r²SCAN predicts that TiRuNiAl (P4mm, No. 99) has a S at 298.15 K of 104.36 J/(mol K).
r²SCAN predicts that BaCa2As2 (P-3m1) has a S at 298.15 K of 193.65 J/(mol K).
r²SCAN gives BaIn2P2 (R-3m) a S at 298.15 K of 181.05 J/(mol K).
GGA-PBEsol predicts that CuPt-ordered GaP0.5As0.5 (R3m, No. 160) has a S at 298.15 K of 58.72 J/(mol K).
PET-OMAD-S (machine-learned potential) predicts that BaCa2Bi2 (P-3m1, No. 164) has a S at 298.15 K of 238.65 J/(mol K).
Experimentally, Ir (Fm-3m) has a standard entropy of 36 J/(mol K) (298 K). r²SCAN gives hexagonal close-packed iridium (Ir) a S at 298.15 K of 37.85 J/(mol K).
Experiment gives Al2O3 (phase not stated) a standard entropy of 50.9 J/(mol K) (298 K). GGA-PBEsol predicts that alumina (Al2O3) (R-3, No. 148) has a S at 298.15 K of 54.25 J/(mol K).
GGA-PBEsol predicts that SrMg2Bi2 (P-3m1, No. 164) has a S at 298.15 K of 209.65 J/(mol K).
PET-OMAD-S (machine-learned potential) gives NaCaP (P-62m, No. 189) a S at 298.15 K of 91.92 J/(mol K).
In experiments on SrF2 (Fm-3m), the standard entropy is 82.13 J/(mol K) (298 K). GGA-PBEsol predicts that cubic strontium fluoride (SrF2) (Fm-3m, No. 225) (initial structure: Pnma) (remark: doubtful: a label or description may not fit the structure that was computed) has a S at 298.15 K of 82.02 J/(mol K).
GGA-PBEsol predicts that CaLaSe2 (P4/mmm, No. 123) has a S at 298.15 K of 148.88 J/(mol K).
r²SCAN predicts that MgLaAuP2 (P3m1, No. 156) has a S at 298.15 K of 171.45 J/(mol K).
r²SCAN predicts that MgAs2O6 (P-31m, No. 162) has a S at 298.15 K of 119.43 J/(mol K).
GGA-PBEsol gives ordered Zr0.5Hf0.5N (P-6m2, No. 187) a S at 298.15 K of 37.68 J/(mol K).
PET-OMAD-S (machine-learned potential) predicts that WSi (P4/nmm, No. 129) has a S at 298.15 K of 51.62 J/(mol K).
r²SCAN predicts that BeHgS2 (R3m, No. 160) has a S at 298.15 K of 119.64 J/(mol K).
PET-OMAD-S (machine-learned potential) gives TaSiAs (P4/nmm, No. 129) a S at 298.15 K of 81.69 J/(mol K).
PET-OMAD-S (machine-learned potential) predicts that ordered Sr0.5Ca0.5S (R-3m, No. 166) has a S at 298.15 K of 62.84 J/(mol K).
GGA-PBEsol predicts that ordered MgS0.5Se0.5 (R-3m, No. 166) has a S at 298.15 K of 58.12 J/(mol K).
In the lab, TiAl (P4/mmm) shows a standard entropy of 52.3 J/(mol K) (298 K). PET-OMAD-S (machine-learned potential) gives titanium aluminide (TiAl) (P-6m2, No. 187) a S at 298.15 K of 56.04 J/(mol K).
As measured, B (phase not stated) at ambient pressure has a standard entropy of 5.9 J/(mol K) (298.15 K, crystalline). GGA-PBEsol predicts that α-rhombohedral boron (B) (under an applied pressure of 7.5 GPa) has a S at 298.15 K of 4.990 J/(mol K).
GGA-PBEsol predicts that YScP2 (R-3m, No. 166) has a S at 298.15 K of 102.00 J/(mol K).
GGA-PBEsol predicts that Ba2AuN (R3m, No. 160) has a S at 298.15 K of 187.04 J/(mol K).
PET-OMAD-S (machine-learned potential) predicts that BaBe2N2 (I4/mcm, No. 140) has a S at 298.15 K of 88.55 J/(mol K).